| Compound | Space group | Functional | Energy above the convex hull [meV/atom] | Crystal binding energy relative to isolated atoms [eV per atom] | Density [g/cc] | experiment |
|---|---|---|---|---|---|---|
| monoclinic yttrium chloride | C2/m | r2SCAN+rVV10 | 29 | 4.75 | 2.71 | cohesive energy = 4.64 eV per atom (heats of formation), density = 2.67 g/cm³ |